Task: estimate the r2SCAN+rVV10 result for CaCl2O2 (P-3m1).
Answer: net moment 0.00 μB/formula unit

Task: estimate the r²SCAN result for CoRhGe$_2$ (C2/m) (remark: the magnetic order is undecided).
Answer: net moment 0.00 μB/formula unit

Q: What does r²SCAN give for CaLu$_2$HfO$_6$ (Pmn2$_1$)?
A: The net moment is 0.00 μB/formula unit.

Task: estimate the r2SCAN+U+rVV10 result for K$_2$MnSnI$_6$ (R$\bar{3}$).
Answer: net moment 0.00 μB/formula unit